* NbRu5Si4 (space group P4/mmm): PET-MAD-S 1.6 (machine-learned potential) unit cell volume (10 atoms) 130.4 Å³
* ZnMgO2 (space group Cm, No. 8): PET-MAD-S 1.6 (machine-learned potential) conventional cell volume 377.7 Å³, number of formula units Z 8
* cubic Ag2O (space group Pn-3m): r²SCAN cell volume V 107.4 Å³, number of atoms in the cell 6, volume per atom 17.90 Å³
* MoTeCl3O2F3 (space group Cm, No. 8): r²SCAN+rVV10 unit cell volume 367.4 Å³, number of atoms in the cell 20
* GeVO4 (space group Cmmm, No. 65): r²SCAN volume of the unit cell 114.5 Å³, number of formula units Z 2
* Ru6TaW (space group P-6m2, No. 187): HSEsol unit cell volume (8 atoms) 110.5 Å³
* Sn3SiS4Se4 (space group P2/m, No. 10): r²SCAN+D3(BJ) unit cell volume 284.5 Å³, number of formula units Z 1
* BaSrMg2Si2 (space group P4mm): GGA-PBEsol unit cell volume 157.8 Å³, number of formula units Z 1
* δ3-molybdenum mononitride: r²SCAN conventional cell volume (Z = 8) 161.4 Å³
* WO2 (space group Pbcn): r²SCAN+rVV10 unit-cell volume 129.7 Å³, number of formula units Z 4
* Sc3Rh2Al (space group P4/mmm): GGA-PBEsol unit cell volume 102.4 Å³, number of atoms in the cell 6
* aluminum monoselenide (space group R-3m, No. 166): LDA cell volume V (hexagonal axes, 12 atoms) 289.6 Å³
* Li2InGa4 (space group C2/m): PET-MAD-S 1.6 (machine-learned potential) (remark: doubtful: it relaxed to a cell whose proportions differ from the given one's by over 8%) unit cell volume (Z = 2) 258.9 Å³
* SnAl5 (space group Cmmm, No. 65): GGA-PBEsol volume of the conventional unit cell (12 atoms) 216.5 Å³
* CoSrSi6 (space group P4/mmm, No. 123): LDA cell volume (Z = 1) 126.6 Å³
* HfTaV (space group Imma): r²SCAN conventional cell volume (Z = 4) 216.3 Å³
* Bi2HfCs2 (space group Ibam, No. 72): r²SCAN+rVV10 cell volume (20 atoms) 954.6 Å³
* HfZrTiS3Se3 (space group R3): r²SCAN+D3(BJ) conventional cell volume (hexagonal axes) 613.9 Å³, number of atoms in the cell 27
* silica (space group Fddd, No. 70): non-SCC DFTB (tight binding) cell volume 627.3 Å³, number of atoms in the cell 48
* Fr2PbCl4 (space group I4/mmm): PET-MAD-S 1.6 (machine-learned potential) cell volume (Z = 2) 555.4 Å³
* AuSeO3 (space group P-1, No. 2): r²SCAN unit cell volume 162.6 Å³, number of formula units Z 2
* wesselsite (strontium copper tetrasilicate): r²SCAN+U unit cell volume (64 atoms) 853.8 Å³
* SnZrSi2O8 (space group Cm, No. 8): GGA-PBE unit cell volume 549.5 Å³, number of atoms in the cell 24
* TaMoRh6 (space group P-6m2): GGA-PBEsol cell volume V (Z = 1) 112.0 Å³